r2SCAN predicts that SrThN<sub>2</sub> [P6<sub>3</sub>/mmc, #194] has an average volume per atom of 18.3 Å³/atom.

r2SCAN predicts that Zr4PdGe [P4/mcc] has a V<sub>zz</sub>(Zr) of 4.06 ×10²¹ V/m², a quadrupole asymmetry parameter for zirconium of 0.62, a magnitude of C<sub>Q</sub>(Zr) of 17.3 MHz, a max. NQR freq. (Zr) of 4.87 MHz, a V<sub>zz</sub>(Pd) of -6.26 ×10²¹ V/m² and a quadrupole asymmetry parameter for palladium of 0.00.

PBE0 gives S<sub>O</sub>–Cu<sub>i</sub> in monoclinic HfO<sub>2</sub> [P2<sub>1</sub>/c, #14] (remark: a level of S_O–Cu_i may be missing) a (4+/2+) level relative to the valence band maximum of 1.89 eV, a (2+/+) level relative to the valence band maximum of 2.50 eV and a (+/-) level relative to the valence band maximum of 5.16 eV.

HSE06 predicts that the (100) surface of LaSnSe [P4/nmm] (4.2 Å film) (remark: doubtful: it includes the strain energy of another functional's geometry) has a surface energy σ of 0.53 J/m^2.

r2SCAN predicts that ZrNi<sub>2</sub>As [P6<sub>3</sub>/mmc, #194] has a bulk modulus of 175 GPa.

r2SCAN predicts that the (11-1) surface of Cs2Na2IrO4 [C2/m] has a valence band maximum below the vacuum level of 2.08 eV.

HSE06 predicts that neutral K<sub>i</sub> in CsKSeF<sub>6</sub> [P312, #149] (27-atom simulation cell) (remark: doubtful: the run may have ended in a false, metastable or unconverged electronic or spin state) has a theoretical widest band gap in the vicinity of the Fermi level of 3.614 eV and a theoretical energy gap between occupied and unoccupied states of 0.386 eV.

r2SCAN+rVV10 gives CsLaMnS3 [Cmcm] an E<sub>form</sub> of -1.83 eV atom⁻¹.